We ran LDA on rhombohedral S (R-3) and found that its cell volume (hexagonal axes) is 365.8 Å³ and its number of atoms in the cell is 18.
When Ga2Cu2La3 (C2/m) is calculated with r²SCAN, the cell volume (14 atoms) is 349.0 Å³.
We ran HSE06 on AlScHf (P6_3/mmc) and found that its cell volume (6 atoms) is 122.9 Å³.
When Mg4CsAs3 (P4/mmm) is calculated with r²SCAN, the cell volume (Z = 1) is 216.2 Å³.
We ran HISS on IrGe (Pnma) and found that its cell volume is 121.1 Å³ and its number of atoms in the cell is 8.
When K3Cu2FeF9 (P-3m1) is calculated with r²SCAN+U, the cell volume (15 atoms) is 199.9 Å³.
We ran MACE-MPA-0 (machine-learned potential) on MnZnSe2 (P-6m2) and found that its cell volume (Z = 1) is 94.82 Å³.
We ran WC on wurtzite GaSb (P6_3mc) and found that its cell volume is 114.3 Å³ and its number of formula units Z is 2.
We ran r²SCAN on KLiSO4 (I-4) and found that its cell volume (Z = 2) is 220.5 Å³.
We ran r²SCAN on Ba3SrRe2N6 (P-3m1) and found that its cell volume is 260.8 Å³ and its number of formula units Z is 1.
We ran N12 on Cd3BeS4 (I-42m) and found that its cell volume is 342.1 Å³ and its number of atoms in the cell is 16.
When ordered W0.5Mo0.5Se1.5Te0.5 (P3m1) is calculated with PBE+D3(BJ), the cell volume (6 atoms) is 124.5 Å³.
We ran r²SCAN+D3 on Ti3N3Br2Cl (Pmm2) and found that its cell volume is 317.5 Å³, its number of atoms in the cell is 18 and its volume per atom is 17.64 Å³.
When CaPdCu4 (P-6m2) is calculated with r²SCAN, the cell volume is 91.92 Å³, the number of atoms in the cell is 6 and the volume per atom is 15.32 Å³.
When NiSb (Fm-3m) is calculated with rSCAN, the cell volume is 141.8 Å³ and the number of atoms in the cell is 8.
We ran PBEsol on Ho2ThMgAs4 (P4/mmm) and found that its cell volume (Z = 1) is 192.8 Å³.
When AgCo2Ti2 (Immm) is calculated with PET-OMat-S (machine-learned potential), the cell volume is 144.4 Å³ and the number of atoms in the cell is 10.
When HgRbF (P4/nmm) is calculated with SCAN, the cell volume (6 atoms) is 156.6 Å³.
We ran PBEsol on Au (I4/mmm) and found that its cell volume is 34.30 Å³ and its number of atoms in the cell is 2.
We ran PBEsol on CoFeSe3 (Cmc2_1) and found that its cell volume is 305.8 Å³ and its number of formula units Z is 4.
When BeZn3O4 (Pmn2_1) is calculated with r²SCAN, the cell volume (Z = 2) is 165.3 Å³.
We ran MACE-MPA-0 (machine-learned potential) on Cd2GeO4 (I-42d) and found that its cell volume is 422.0 Å³ and its number of atoms in the cell is 28.
When NiSi (Pmmn) is calculated with PBE, the cell volume is 46.80 Å³ and the number of formula units Z is 2.
We ran PBEsol on Ni5Ta (P4/mmm) and found that its cell volume (Z = 1) is 70.19 Å³ and its volume per atom is 11.70 Å³.
We ran SevenNet-0 (machine-learned potential) on WMoN2 (P3m1) and found that its cell volume is 47.98 Å³ and its number of atoms in the cell is 4.
We ran r²SCAN on Cd5SeTe4 (R-3m) and found that its cell volume (hexagonal axes) is 812.2 Å³, its number of formula units Z is 3 and its volume per atom is 27.07 Å³.
We ran PBEsol on stishovite (SiO2) and found that its cell volume is 47.73 Å³ and its number of formula units Z is 2.
When NbTiBa2O6 (P4/mmm) is calculated with PBEsol, the cell volume is 130.4 Å³ and the number of formula units Z is 1.
We ran r²SCAN on Co4Fe5Si (R-3m) and found that its cell volume (hexagonal axes, Z = 3) is 336.0 Å³.
When InGaAs2 (P3m1) is calculated with PET-OMAD-S (machine-learned potential), the cell volume is 204.1 Å³ and the number of atoms in the cell is 8.
We ran r²SCAN+rVV10 on BeNiF6 (R-3) and found that its cell volume (hexagonal axes, 24 atoms) is 216.0 Å³ and its volume per atom is 9.000 Å³.
When ordered AgZnAl0.5Ga0.5S3 (P1) is calculated with r²SCAN50, the cell volume is 248.8 Å³, the number of atoms in the cell is 12 and the volume per atom is 20.73 Å³.